SrZrP2 (#160) was studied in r²SCAN, where its volume of the unit cell (hexagonal axes) equals 280.9 Å³ and its number of atoms in the cell equals 12.
MoPt (#123) was studied in MEAM (force field) (remark: doubtful: it relaxed to a cell whose proportions differ from the given one's by over 8%), where its volume of the conventional unit cell equals 29.68 Å³ and its number of formula units Z equals 1.